Calculated properties

formula  symmetry  functional  result
C14H24Cu2O18  P-1  r²SCAN+rVV10  E_f -0.8 eV per atom
CrO6SbSn  P4_2nm  derived from displacements and Berry phases for the dielectric response (r²SCAN+U)  average polar-mode frequency ⟨ω⟩ 348 cm⁻¹